[r2SCAN meta-GGA] delafossite LuAgO2 (space group No. 166): V/N = 15.6 A^3/atom
[r2SCAN+rVV10] amorphous 89.5TiO2·10.5Ta2O5 (remark: a learned potential made the glass): dens. = 4.907 g/cm³, elastic modulus (E) = 119.669 GPa, mean cationic coordination number ⟨CN⟩ = 5.729, mean bond distance = 1.950 angstrom, formation energy = -3.236 eV/atom
[r2SCAN meta-GGA] hexagonal Ti3Ir2Au3 (space group No. 189): Ti 3d projected DOS at the Fermi level (states/eV per Ti atom) = 1.13, Ir 5d projected DOS at the Fermi level (states/eV per Ir atom) = 0.16, Au 5d projected DOS at the Fermi level (states/eV per Au atom) = 0.14
[HSE06 hybrid DFT] FePtAs6 (space group C2/m): calculated direct band gap = 0.35 eV, calculated E_g (with SOC) = 0.32 eV, calculated min. direct gap (incl. SOC) = 0.40 eV
[r2SCAN meta-GGA] Heusler YAu2In (space group No. 225), (111) face, Au-terminated, with Y beneath: E_vac − E_F = 4.21 eV
[r2SCAN meta-GGA] monoclinic Zr5S2 (space group No. 15): stiffness matrix element C11 = 198 GPa, stiffness matrix element C12 = 76.3 GPa, stiffness matrix element C13 = 96.1 GPa, stiffness matrix element C22 = 188 GPa, stiffness matrix element C23 = 96.7 GPa, stiffness matrix element C33 = 210 GPa
[PET-OMAD-S (machine-learned potential)] trigonal TaWSi2C4 (space group No. 156): formation energy from the elements = 0.11 eV/atom
[r2SCAN meta-GGA] Ag2AuIn (space group I-4m2): real part ε_1 of the complex permittivity for 633 nm light = -13, imaginary relative permittivity (2nk) at 633 nm = 11